{"formula": "NiBSe3", "sg": "C2/m", "xc": "HSE06", "calculated lowest direct bandgap [eV]": 0.60, "calculated band gap with SOC [eV]": 0.26, "calculated smallest direct gap including spin–orbit coupling (SOC) [eV]": 0.45}
{"formula": "NiPtS2Br2", "sg": "P-3m1", "xc": "HSE06", "calculated electronic band gap [eV]": 2.3}
{"formula": "ZrU2Li2S6", "sg": "C2/m", "xc": "HSE06", "calculated electronic band gap [eV]": 0.2}
{"formula": "Sc5Ge2.25Si0.75", "sg": "P63/mcm", "case": "statistically disordered mixed crystal", "xc": "r2SCAN", "formation energy [eV atom⁻¹]": -0.9}